First-principles data

With HSE, we obtain for Zr2TaC3 [P-3m1] a softest optical mode frequency at q = 0 (negative if unstable) of 113.3 1/cm.
Calculations on Ba6Ca [R-3m] with r²SCAN yield a bulk modulus B0 of 9 GPa.
Calculations on LaRu2Ga3 [Cmcm] with r²SCAN yield a 4s orbital population per Ga atom (occupied states) of 1.0, an occupied Ga 4s band centre relative to EF of -6.83 eV, a 4p orbital population per Ga atom (occupied states) of 2.0 and an occupied Ga 4p band centre relative to EF of -3.08 eV.
Calculations on TaZn2 [P63/mmc] with r²SCAN yield a density of electronic states at εF of 0.32 per eV per atom.
Calculations on Ga4AlBN6 [R3] with PET-OMAD-S (machine-learned potential) yield a bulk modulus B0 of 206 GPa.
Calculations on FeAuF6 [R-3] (+1.6% biaxial strain in the (10-10) plane, other dimensions held) with N12-SX yield a magnetic moment of 0.4 μB per atom.
Calculations on the (001) surface of YbOs2Si2 [I4/mmm] (ending in half a plane of Yb over Si) with r²SCAN yield an outward relaxation of surface Yb atoms relative to the slab center of -0.33 Å.
With r²SCAN+rVV10, we obtain for BaSe2 [C2/c] (at 300 K) an upper cut-off frequency enclosing 50% of the integrated spectral thermal conductivity κ(ω) for 100 nm grains of 42 1/cm and an upper cut-off frequency enclosing 90% of the integrated spectral thermal conductivity κ(ω) for 100 nm grains of 93 1/cm.
Calculations on a substitutional Cl impurity at the O site (site 3 of 3) in CaNb3O6 [Immm] (1 in 24) with mBEEF (remark: doubtful: it includes the strain energy of another functional's geometry) yield a substitutional energy of 4.6 eV.
Calculations on Zn2InPSe2 [Imm2] with r²SCAN+rVV10 yield an average volume per atom of 24 Å³/atom.
Calculations on Fe9Ti7O24 [P1] with r²SCAN+U yield a μ0M of 0.055 T.
Calculations on Mg5Sn2 [Ibam] with HSE yield a theoretical band gap of 0.0 eV.